First-principles data

crystal & method & remark & separation work [J m-2] \\
\hline
cubic SrTl(111)/trigonal Ge2As2Te5(0001) interface & r2SCAN+rVV10 & this method failed a lab check: work of separation & 1.48 \\